Computed values

r²SCAN+rVV10 predicts that Ra2TiPoO6 [R3m] has a total magnetic moment per atom of 0.0 μ_B/atom. r²SCAN gives CaPt2Si [P6222] a total magnetic moment per atom of 0.0 μ_B/atom.